At the r²SCAN level, Ni2Ge3O8 [C2/m] (remark: other calculations of this phase find no net moment) shows a net moment per formula unit of 4.00 μB.

According to r2SCAN+rVV10, Y4Ge3 [I-43d] has a net moment per formula unit of 0.00 μB.

At the r²SCAN level, Th3HgN [Pm-3m] shows a net moment per formula unit of 0.00 μB.

At the r2SCAN+rVV10 level, Rb3Bi2Br9 [C2] shows a net moment per formula unit of 0.00 μB.

At the HSE06+D3 level, TiOI2 [Imm2] shows a net moment per formula unit of 0.00 μB.

At the LDA level, CoIr7 [Fm-3m] shows a net moment per formula unit of 0.00 μB.

At the r2SCAN+U level, Cu2NiF8 [P21] shows a net moment per formula unit of 0.00 μB.

According to BEEF-vdW, PdFe3CuNi2 [P1] (remark: another spin order may be lower) has a net moment per formula unit of 9.70 μB.

According to r2SCAN+rVV10, NaLiGeS3 [Cm] has a net moment per formula unit of 0.00 μB.

At the r2SCANh level, NaCuCo2O4 [P-3m1] shows a net moment per formula unit of 0.00 μB.

According to r²SCAN, GeSiS4 [P2_1/c] has a net moment per formula unit of 0.00 μB.

At the r²SCAN level, erbium orthoniobate (ErNbO4) [I4_1/amd] (remark: 4f moments left out) shows a net moment per formula unit of 0.00 μB.

At the revTPSS level, CdCoO3 [P4/mmm] (remark: another spin order may be lower) shows a net moment per formula unit of 2.36 μB.

According to r2SCAN+U, LiLaVO4 [P4/nmm] has a net moment per formula unit of 0.00 μB.

According to PBEsol, Co4AlGa2Ge [Pmmm] (remark: another spin order may be lower) has a net moment per formula unit of 1.57 μB.

At the HSE06 level, HfV2O6 [C2/m] (remark: the magnetic order is undecided) shows a net moment per formula unit of 0.00 μB.

At the PBEsol level, Cr3Zn2N [P4_132] shows a net moment per formula unit of 0.01 μB.

At the r²SCAN level, Np5Ge4 [P63/mcm] shows a net moment per formula unit of 21.65 μB.

According to r²SCAN, LiMoO3 [Pnma] (remark: the magnetic order is undecided) has a net moment per formula unit of 0.00 μB.

According to PBEsol, TiCo2Al2 [R3m] (remark: another spin order may be lower) has a net moment per formula unit of 1.16 μB.

At the PBE level, MnO [P42/mnm] shows a net moment per formula unit of 0.00 μB.

At the r²SCAN level, Sc3CrO6 [R-3] (remark: the magnetic order is undecided) shows a net moment per formula unit of 0.00 μB.

According to HSE06, Ba2TbSbO6 [Fm-3m] (remark: other calculations of this phase find no net moment) has a net moment per formula unit of 6.0 μB.

According to PBE, MnFe2Co2 [Fmmm] (remark: another spin order may be lower) has a net moment per formula unit of 9.95 μB.